Within r2SCAN+U+rVV10, FePdBr$_5$ (space group C2/c) is found to have an effective mass of electrons of 1.10 m0. C3H6S4 (space group P21/c) was studied in r2SCAN+rVV10, where its bulk modulus B$_0$ equals 14 GPa. BaP (space group Pbca) (300 K) was studied in r2SCAN+rVV10, where its heat-carrier mean free path (median) equals 26 nm, its median heat-carrier speed equals 1.8 km/s and its median lifetime of heat-carrying phonons equals 14 ps. Mobile electrons in hexagonal RbMo₃Se₃ (space group P6₃/m) was studied in r2SCAN + spin-orbit coupling (remark: The undoped crystal's own electrons and holes change the coefficient by 10 μV/K or more up to 10²⁰ per cm³ at 300 K, up to 10²⁰ at 600 K and up to 10²¹ at 900 K, and the second set's often at heavier doping and lower temperature too. Those values hang on the gap, and on giving electrons and holes the same relaxation time. r2SCAN can close a real gap. HSE06 gives these bands no gap), where its S (300 K, doping 1e+18 cm⁻³) equals -2 μV/K, its S (300 K, doping 1e+19 cm⁻³) equals -7 μV/K and its S (300 K, doping 1e+21 cm⁻³) equals -22 μV/K. Within r2SCAN, VIr7 (space group Fm-3m) is found to have an absorption cross section per particle volume (C$_{abs}$/V) for a small sphere immersed in water, 400 to 700 nm of 7.0 μm²/μm³ and an absorption cross section per particle volume (C$_{abs}$/V) for a small sphere immersed in water, 700 to 1350 nm of 2.4 μm²/μm³. TaAlB (space group Cmcm) was studied in r2SCAN, where its real part of the relative permittivity at 633 nm equals 12 and its ε″(633 nm) equals 11. HfNb4Se7Te3 (space group P3m1) was studied in rev-vdW-DF2, where its enthalpy of formation equals -0.80 eV per atom. Within r2SCAN, PdPt3As (space group Cmcm) is found to have a zz component of the As electric-field-gradient tensor in its principal axis system of -3.52 ×10²¹ V/m², an EFG asymmetry parameter η at the As site of 0.44, an As quadrupolar coupling constant C$_Q$ (absolute value) of 26.5 MHz and a highest NQR transition frequency for As of 13.7 MHz.